Simulation summary

Compound & Space group & Case & Method & Remark & Result \\
\hline
AsFr$_8$Pd$_4$Sb$_3$ & Imm2 & - & DFT-r2SCAN & - & heat of formation -0.39 eV atom⁻¹ \\
pyrochlore lanthanum stannate & - & - & DFT-r2SCAN & - & shear elastic modulus 86 GPa; Young's modulus 220 GPa \\
VFeSb(100)/NiO(100) interface & - & - & r2SCAN+rVV10 with HSE06 band edges & - & valence-band offset (film minus the substrate) 1.18 eV; conduction-band offset (film minus the substrate) -2.00 eV \\
Mn₂C & Pnnm & - & DFT-r2SCAN & - & Bader volume averaged over Mn sites 10.8 Å³; Bader volume averaged over C sites 10.1 Å³ \\
AsGa$_4$P$_3$(1 1 0) surface & P$\bar{4}$3m & outermost layer Ga$_2$P$_2$, subsurface Ga$_2$AsP, from the bulk band edges & DFT-HSE06 & - & surface electron affinity 3.67 eV \\
CaSb$_2$Te$_4$ & R$\bar{3}$m & - & HSE06+SOC & - & intrinsic thermopower at 300 K -293 μV/K; intrinsic thermopower at 600 K -166 μV/K; intrinsic thermopower at 900 K -116 μV/K \\
Sc4GeSe3 & I4/mmm & - & DFT-HSE06 & - & calculated bandgap energy 0.00 eV \\
AgAsIn$_2$S$_2$ & I$\bar{4}$m2 & pressure: 4 GPa & PBEsol+D3 & without LO-TO splitting & highest optical phonon frequency at Γ 325 cm⁻¹ \\
Al$_3$C$_3$Hf$_4$Ta$_2$ & C2/c & - & DFT-r2SCAN & - & ω$_p$ 3.12 eV; root-mean-square Fermi velocity 4.57 ×10⁵ m/s; bulk resistivity × electron mean free path 24.8 ×10⁻¹⁶ Ω m²; ħω_p,min 2.93 eV; largest principal value of ω$_p$ 3.24 eV; resistivity scaling figure of merit ρλ for the best axis 24.0 ×10⁻¹⁶ Ω m² \\
Y2Mn2Co15 & R-3m & - & DFT-r2SCAN & - & maximum local magnetic moment 3.48 μ_B; saturation magnetic polarisation J$_s$ 1.50 T; absolute value of the spin polarization at E$_F$ 46 %; energy advantage of parallel spin alignment over the best alternative arrangement 113 meV per magnetic atom \\
Mg$_3$MoO$_6$ & R3 & - & DFT-r2SCAN & - & shear elastic modulus 79 GPa; Young's modulus 202 GPa \\
KRhF6 & R-3 & - & r2SCAN and HSE06 & - & frequency of the strongest IR mode 640 cm⁻¹; band strength A of the most intense IR absorption 828 km/mol; sum of IR intensities 1576 km/mol; wavenumber of the highest-lying longitudinal polar phonon 698 cm⁻¹ \\
HfZrNi2Ge4 & P4mm & - & HSE12 & - & calculated bandgap energy 0.00 eV \\
AmCrNbO$_6$Sr & F$\bar{4}$3m & - & r2SCAN+U & - & saturation magnetic polarisation J$_s$ 0.38 T; spin polarisation at the Fermi level 100 % \\
AuPSr$_2$ & Fm$\bar{3}$m & - & r2SCAN+rVV10 & - & Pugh's ratio B/G 1.66; longitudinal sound velocity v$_L$ 3.81 km/s; S-wave velocity V$_S$ 2.20 km/s; Debye sound velocity v$_D$ 2.44 km/s; Debye temperature 245 K; minimum phonon thermal conductivity 0.52 W/m-K \\
Fe$_2$LaO$_6$Sn & P1 & - & r2SCAN+U shifted to the HSE06 gap & - & calculated absorption onset energy minus bandgap 1.40 eV; absorption threshold for vertical transitions at α = 10 μm⁻¹ 3.45 eV; α$_{dir}$(589 nm) 0.00 per μm; maximum theoretical PV efficiency for a 0.5-micrometer-thick absorber (direct absorption only) 2.1 % \\